Computed values

HSE06 hybrid DFT run on Se2S (space group C2), F_S defect finished: trap level E_t − E_v (+/0) = 0.50 eV, trap depth E_c − E_t (+/0) = 1.55 eV, trap level E_t − E_v (0/−) = 1.23 eV, trap depth E_c − E_t (0/−) = 0.82 eV